Calculated properties

TcUC2 [Pnma] by r²SCAN => number of electrons in occupied 6d states per U atom 2.7, number of electrons in occupied 5f states per U atom 2.8, centre of gravity of the occupied U 5f states with respect to the Fermi energy -1.34 eV, number of electrons in occupied 4d states per Tc atom 5.7, centre of gravity of the occupied Tc 4d states with respect to the Fermi energy -3.69 eV, number of electrons in occupied 2p states per C atom 2.9
AuSc3N [Imma] by r²SCAN => number of electrons in occupied 3d states per Sc atom 1.8, centre of gravity of the occupied Sc 3d states with respect to the Fermi energy -2.07 eV, number of electrons in occupied 5d states per Au atom 9.5, centre of gravity of the occupied Au 5d states with respect to the Fermi energy -4.89 eV, number of electrons in occupied 2p states per N atom 4.3, centre of gravity of the occupied N 2p states with respect to the Fermi energy -3.98 eV
RhNi4Ti [F-43m] by r²SCAN => number of electrons in occupied 3d states per Ti atom 2.8, centre of gravity of the occupied Ti 3d states with respect to the Fermi energy -2.21 eV, number of electrons in occupied 3d states per Ni atom 8.8, centre of gravity of the occupied Ni 3d states with respect to the Fermi energy -2.17 eV, number of electrons in occupied 4d states per Rh atom 8.4, centre of gravity of the occupied Rh 4d states with respect to the Fermi energy -2.56 eV
Al3Ag6La2 [P-62m] by r²SCAN => number of electrons in occupied 5d states per La atom 2.3, centre of gravity of the occupied La 5d states with respect to the Fermi energy -1.98 eV, number of electrons in occupied 4f states per La atom 0.1, centre of gravity of the occupied La 4f states with respect to the Fermi energy -1.76 eV, number of electrons in occupied 4d states per Ag atom 9.8, centre of gravity of the occupied Ag 4d states with respect to the Fermi energy -5.13 eV